Calculated properties

Within DFT (PBEsol), Ru2CuPtO8 (Immm) ((100)-plane biaxial strain: -1.5%, cell clamped out of plane) is found to have a lowest zone-center optical phonon frequency (negative if imaginary) of -54.53 cm⁻¹. Na2UGeO6 (P4_2/m) was studied in DFT (r2SCAN), where its shortest Ge–O bond length equals 1.76 Å, its shortest U–O bond length equals 1.83 Å and its shortest Na–O bond length equals 2.13 Å. MnGe3Cl8 (P1) was studied in r2SCAN+U+rVV10, where its net spin moment equals 0.00 Bohr magnetons per atom. The arsenic–zinc complex (As_Ga–Zn_Ga) in GaAs was studied in hybrid DFT (HSE06), where its pairing energy (As_Ga[2+] + Zn_Ga[−] ⇌ (As_Ga-Zn_Ga)[+], isolated defects minus complex) equals 0.58 eV, its pairing energy (As_Ga[+] + Zn_Ga[−] ⇌ (As_Ga-Zn_Ga)[0], isolated defects minus complex) equals 0.31 eV and its pairing energy (As_Ga[0] + Zn_Ga[−] ⇌ (As_Ga-Zn_Ga)[−], isolated defects minus complex) equals 0.05 eV. When ZrFe2 (Fd-3m) is measured, a = 7.05 Å (C15). Within r2SCANh, C15 ZrFe2 is found to have an a of 7.181 Å. SrPtGa (Pnma) (without spin polarization) was studied in DFT (r2SCAN), where its mean atomic volume equals 21.9 Å³/atom. Within DFT (r2SCAN), HfPbO4 (Cmmm) is found to have a mean atomic volume of 13.2 Å³/atom. RbNbOBr4 (C2) was studied in r2SCAN+rVV10, where its in-plane me* equals 1.8 m0, its electron density-of-states effective mass equals 5.9 m0, its electron effective density of states (Nc) at 300 K equals 3.6e+20 cm^-3, its energy offset of the second conduction band from the first equals 0.67 eV, its effective hole mass equals 4.3 m0 and its in-plane mh* equals 4.9 m0. C2H6Br3InSe (Pnma) was studied in r2SCAN+rVV10, where its Se-site Vzz equals -29.5 ×10²¹ V/m² and its EFG asymmetry parameter η at the Se site equals 0.69. Within hybrid DFT (HSE06), BaSr2F8 (Immm) is found to have a maximum magnitude of the atomic-sphere moment μ(F) of 0.48 Bohr magnetons. CsRbCdSn (P2_1/m) was studied in DFT (r2SCAN), where its Cs-site Vzz equals -4.77 ×10²¹ V/m², its EFG asymmetry parameter η at the Cs site equals 0.13, its absolute value of eQV_zz/h at the cesium nucleus equals 0.396 MHz, its Cs NQR frequency ν_NQR (highest line) equals 0.085 MHz, its Rb-site Vzz equals -1.68 ×10²¹ V/m² and its EFG asymmetry parameter η at the Rb site equals 0.96. Within PET-OMat-S (machine-learned potential), inverse perovskite Sc3InN (uniaxial [110] strain of -3.6%) (remark: without LO-TO splitting) is found to have an ω_max(Γ) of 507 cm⁻¹. Within DFT (r2SCAN), Pt2AuS4 (P2/m) is found to have a shortest Pt–S bond length of 2.33 Å and a shortest Au–S bond length of 2.39 Å. YTi4N6 (Cmcm) was studied in DFT (r2SCAN), where its bulk modulus B0 equals 238 GPa. BaMn2(P2O7)2 (P-1) was studied in r2SCAN+U, where its vibrational contribution to the free energy at 50 K equals 92 meV atom⁻¹, its vibrational contribution to the free energy at 100 K equals 91 meV atom⁻¹, its vibrational contribution to the free energy at 200 K equals 83 meV atom⁻¹, its vibrational contribution to the free energy at 298 K equals 70 meV atom⁻¹, its vibrational contribution to the free energy at 600 K equals -4 meV atom⁻¹ and its vibrational contribution to the free energy at 1000 K equals -152 meV atom⁻¹. K2Sr3Si8 (P-43m) was studied in hybrid DFT (HSE06), where its computed band gap equals 1.44 eV.